Simulation summary

Formula	Symmetry	Method	Result
hexagonal Ba$_3$CrTe$_5$	P6$_3$/mcm, No. 193	r2SCAN	total magnetic moment per atom 0.00 Bohr magnetons per atom
cubic LuPtSn	F-43m, No. 216	r2SCAN	electrical resistivity at 300 K 32.5 μΩ·cm